Q: What does DFT (r2SCAN) give for Ag2Na3HP4O14 (P-1)?
A: The mean spins with what they induce (Ag) is 1 μB.

Task: estimate the r2SCAN+rVV10 result for PdCo2Cs2Se4 (Fmmm).
Answer: mean spins with what they induce (Co) 1 μB

Q: What does DFT (r2SCAN) give for VSbF2 (C2/m)?
A: The mean spins with what they induce (V) is 2.81 μB.

Task: estimate the DFT (r2SCAN) result for Al3AgTi2 (R-3m).
Answer: mean spins with what they induce (Ti) 0.93 μB

Task: estimate the r2SCAN+U result for Tl2WF6 (P21/c).
Answer: mean spins with what they induce (W) 2 μB

Task: estimate the DFT (r2SCAN) result for Co4ScGe2 (P42/mnm).
Answer: mean spins with what they induce (Co) 1.56 μB

Task: estimate the DFT (r2SCAN) result for MnBi3O7 (Pm).
Answer: mean spins with what they induce (Mn) 2.96 μB

Q: What does DFT (r2SCAN) give for IrSr2NaO6 (P21/c)?
A: The mean spins with what they induce (Ir) is 2 μB.

Task: estimate the DFT (r2SCAN) result for AgRuS2O8 (C2/m).
Answer: mean spins with what they induce (Ru) 1 μB

Task: estimate the DFT (r2SCAN) result for Fe2Cu10Sb4S13 (I-42m).
Answer: mean spins with what they induce (Fe) 3.89 μB

Q: What does r2SCAN+U give for WTl2Cl2F4 (C2/m)?
A: The mean spins with what they induce (W) is 2 μB.

Q: What does DFT (r2SCAN) give for ZnPdCoTi (P4mm)?
A: The mean spins with what they induce (Co) is 1.01 μB.

Task: estimate the r2SCAN+U result for Li6FeO4 (P42/nmc).
Answer: mean spins with what they induce (Fe) 4 μB

Task: estimate the DFT (r2SCAN) result for YMn2C2 (Fddd).
Answer: mean spins with what they induce (Mn) 1.94 μB

Q: What does DFT (r2SCAN) give for PdYTeO6 (P-31c)?
A: The mean spins with what they induce (Pd) is 1 μB.

Task: estimate the r2SCAN+U+rVV10 result for CoCdKCl5 (C2/c).
Answer: mean spins with what they induce (Co) 3 μB